Simulation summary

Task: estimate the PBEsol result for Mg3Nb6O11 [P-3m1].
Answer: cell volume V (20 atoms) 234.2 Å³ and volume per atom 11.71 Å³

Q: What does PBE give for hexagonal Zr2Al [P6/mmm]?
A: The cell volume V (6 atoms) is 124.9 Å³.